Computed values

When Ni0.8Mn0.2 (alloy) is measured, the saturation moment per atom is 0.43 μB (96 K, at elevated temperature, not extrapolated to 0 K, magnetization).
Task: estimate the r²SCAN result for Ni4Mn in I4/m.
Answer: magnetic moment per atom 1.29 μB per atom

Q: What does r²SCAN give for ThMgPN in P4/nmm?
A: The ρ is 6.47 g/cc and the cohesive energy is 5.44 eV per atom.

Task: estimate the r²SCAN result for RhYP in P-6m2.
Answer: electronic density of states at the Fermi level N(EF) 0.53 per eV per atom

Q: What does HSE06 give for Ba on Cs's site in CsTbZnSe3 in Cmcm (remark: 4f levels left out)?
A: The E(+/-) - E_VBM is 2.77 eV and the E_CBM - E(+/-) is 0.22 eV.